DFT results

formula	symmetry	system	method	remark	unpaired electrons (charge +2)	unpaired electrons (charge +1)	unpaired electrons (charge 0)
BaPd(PO4)2	C2/m	O vacancy, site 4i at 0.32 0 0.88	r2SCAN with HSE06 band edges	further charges may be stable	0.00	1	0.00